Computed values

r²SCAN+rVV10 gives CaF₂(110) [Fm-3m]/SrSb₂O₆(11-20) [P-31m] a work of separation per unit area of 0.90 J m⁻², a closest atomic contact across the interface of 2.00 Å and an interface dipole Δ of -1.90 eV.
r²SCAN+U gives CaUNbO₆ [No. 163] a saturation magnetization of 0.090 T.
r²SCAN+SOC predicts that CrFe7 [I4/mmm] has a μ₀M_spin of 1.82 T.
r²SCAN gives Th₂Ir₆B [No. 225] a bulk elastic modulus of 236 GPa.
r²SCAN+rVV10 gives La₆GeSb₂S₃ [No. 12] a bulk resistivity times mean free path along the axis where the product is largest of 29.3 ×10⁻¹⁶ Ω m².
HSE gives KRhGeO₄ [No. 74] a calculated band gap of 3.15 eV.
r²SCAN predicts that Cu₂MnZrS₄ [No. 121] has a rigidity modulus of 16.8 GPa, an E of 46.8 GPa, a transverse contraction ratio of 0.39, a ρ of 4.10 g cm⁻³, a bulk modulus of elasticity of 73.6 GPa and an elastic anisotropy (universal index) of 0.66.
PET-OMAD-S+D3(BJ) (machine-learned potential) predicts that Sr2STe [P4/mmm] (remark: without LO-TO splitting) has a highest optical phonon frequency at Γ of 183 cm⁻¹.